{"formula": "Mg₃BaLi", "sg": "C2, #5", "xc": "r2SCAN", "magnetic moment [μB per formula unit]": 0.00}